Simulation summary

| Compound | Symmetry | Functional | Result |
|---|---|---|---|
| K3TlBi2Se6 | C2/m | r²SCAN+rVV10 | DOS-weighted average of E − E_VBM over occupied Bi 6s states -9.65 eV; number of electrons in occupied 6p states per Bi atom 2.2; number of electrons in occupied 4p states per Se atom 4.8; DOS-weighted average of E − E_VBM over occupied Se 4p states -1.50 eV |
| RbTlGeSe3 | C2/m, no. 12 | r²SCAN+rVV10 | DOS-weighted average of E − E_VBM over occupied Ge 4s states -9.31 eV; number of electrons in occupied 4p states per Ge atom 2.3; number of electrons in occupied 4p states per Se atom 4.6; DOS-weighted average of E − E_VBM over occupied Se 4p states -1.82 eV |
| RbPaTe2Cl | P21/m | r²SCAN+rVV10 | DOS-weighted average of E − E_VBM over occupied Te 5s states -10.64 eV; number of electrons in occupied 5p states per Te atom 4.5; DOS-weighted average of E − E_VBM over occupied Te 5p states -2.23 eV; number of electrons in occupied 3p states per Cl atom 5.4; DOS-weighted average of E − E_VBM over occupied Cl 3p states -4.36 eV |
| TlMgTiCl6 | Cc, no. 9 | r²SCAN+U+rVV10 | DOS-weighted average of E − E_VBM over occupied Cl 3p states -3.11 eV |
| NaSn2VBr8 | P2/m, no. 10 | r²SCAN+U+rVV10 | DOS-weighted average of E − E_VBM over occupied Br 4p states -2.41 eV |
| KYCdTe3 | Cmcm, no. 63 | r²SCAN+rVV10 | DOS-weighted average of E − E_VBM over occupied Te 5s states -10.50 eV; number of electrons in occupied 5p states per Te atom 4.9; DOS-weighted average of E − E_VBM over occupied Te 5p states -1.86 eV |
| BiIBr4 | C2/c | r²SCAN+rVV10 | DOS-weighted average of E − E_VBM over occupied Br 4p states -2.10 eV |
| Cs2PbZnBr6 | Fm-3m, no. 225 | r²SCAN+rVV10 | DOS-weighted average of E − E_VBM over occupied Zn 3d states -6.17 eV; number of electrons in occupied 4p states per Br atom 5.6; DOS-weighted average of E − E_VBM over occupied Br 4p states -1.79 eV |
| RbKUS4 | Cmcm, no. 63 | r²SCAN+rVV10 | DOS-weighted average of E − E_VBM over occupied U 5f states -1.48 eV; number of electrons in occupied 3p states per S atom 4.5; DOS-weighted average of E − E_VBM over occupied S 3p states -1.87 eV |
| MgCdGe2P4 | I-4, no. 82 | DFT (r2SCAN) | DOS-weighted average of E − E_VBM over occupied P 3p states -2.52 eV |
| SrGdAuSe3 | Cmcm, no. 63 | r²SCAN+rVV10 | DOS-weighted average of E − E_VBM over occupied Se 4p states -2.65 eV |
| RbYMgTe3 | P2_1/m, no. 11 | r²SCAN+rVV10 | DOS-weighted average of E − E_VBM over occupied Te 5p states -1.63 eV |
| La3BiTe3 | R-3 | r²SCAN+rVV10 | DOS-weighted average of E − E_VBM over occupied Bi 6p states -1.07 eV; number of electrons in occupied 5s states per Te atom 1.7; DOS-weighted average of E − E_VBM over occupied Te 5s states -10.63 eV; number of electrons in occupied 5p states per Te atom 4.5; DOS-weighted average of E − E_VBM over occupied Te 5p states -2.33 eV |
| Li2ZnSnTe4 | Pc | r²SCAN+rVV10 | DOS-weighted average of E − E_VBM over occupied Te 5s states -10.58 eV; number of electrons in occupied 5p states per Te atom 4.8; DOS-weighted average of E − E_VBM over occupied Te 5p states -1.79 eV |
| Na2Ag2US4 | C2/m | DFT (r2SCAN) | DOS-weighted average of E − E_VBM over occupied S 3p states -3.24 eV |
| NaAgPuSe3 | Cmcm | r²SCAN+rVV10 | DOS-weighted average of E − E_VBM over occupied Se 4p states -2.24 eV |